Simulation summary

Crystal & Symmetry & System & Method & Remark & Result \\
\hline
cubic TiMnRhGe & #216 & - & r2SCAN shifted to the HSE06 gap & - & refractive index at long wavelengths 4.62; electronic permittivity 21.3; refractive index at 589 nm 5.86; onset of direct absorption at 1 per μm 1.52 eV; theoretical onset above band gap 0.50 eV; onset of direct absorption at 10 per μm 2.03 eV \\
cubic WFe4Rh & #216 & - & r²SCAN & - & states at Fermi level with spin-orbit coupling 0.58 per eV per atom; cohesive energy with spin-orbit coupling 5.14 eV/atom \\
MoO3(100) (Pnma)/TiO2(110) (P42/mnm) heterojunction & - & - & r2SCAN+rVV10 with HSE06 band edges & - & valence offset (film less substrate) -1.45 eV; conduction offset (film less substrate) -1.62 eV \\
Sr2AlO3F & P4/nmm & - & r²SCAN & - & gap slope with pressure 42.1 meV/GPa; theoretical gap slope with log volume -4.91 eV; theoretical least direct gap slope with log volume -5.16 eV; hydrostatic bulk modulus 117 GPa \\
(100)-oriented orthorhombic Fe2Ge surface & #57 & - & r²SCAN & - & surface energy 1.05 J/m² \\
monoclinic Cu8Au2Ge & #12 & - & r²SCAN & - & resistivity times mean free path along worst axis 15.1 ×10⁻¹⁶ Ω m² \\
hexagonal U2Co3Si & #194 & - & r²SCAN & - & colour CIELAB (L*) 82; colour CIELAB (a*) 1; colour CIELAB (b*) 3; colour CIELAB (C*) 3 \\
monoclinic In3GaN4 & #8 & mobile holes (h⁺) & r2SCAN with spin–orbit coupling & The undoped crystal's own electrons and holes change the coefficient by 10 μV/K or more up to 10¹⁹ per cm³ at 600 K and up to 10²⁰ at 900 K, and the second set's often at heavier doping and lower temperature too. Those values, of which some even have their sign reversed, hang on the gap, and on giving electrons and holes the same relaxation time. r2SCAN usually makes a gap too narrow. HSE06 gives these bands a gap of 1.02 eV & highest power factor over relaxation time (300 K) 12 ×10¹⁰ W/(m K² s); highest power factor over relaxation time (600 K) 35 ×10¹⁰ W/(m K² s); highest power factor over relaxation time (900 K) 58 ×10¹⁰ W/(m K² s) \\
trigonal RbMn2PuBr8 & #147 & - & r2SCAN+U+rVV10 & - & sizes of spin moments (with spin-orbit coupling, Mn) 4.36 μB; sizes of spin moments (with spin-orbit coupling, Pu) 4.65 μB \\
η-MgZn2 & P63/mmc & - & r²SCAN & - & thermal pressure at 300 K (a) 4.6 MPa/K; thermal pressure at 300 K (b) 4.6 MPa/K; thermal pressure at 300 K (c) 4.6 MPa/K \\
beta1-Ni3Si & - & Rh_Si, 1 in 8 & LDA & - & density of states within about 0.4 eV of the Fermi level 0.943 states/eV per atom \\
monoclinic Zr8Fe2Zn & #12 & - & r²SCAN & - & electrons per atom (filled shells, Zr 4d) 3.2; band centre from the Fermi level (filled shells, Zr 4d) -1.61 eV; electrons per atom (filled shells, Fe 3d) 6.9; band centre from the Fermi level (filled shells, Fe 3d) -1.88 eV; electrons per atom (filled shells, Zn 3d) 9.9; band centre from the Fermi level (filled shells, Zn 3d) -6.93 eV \\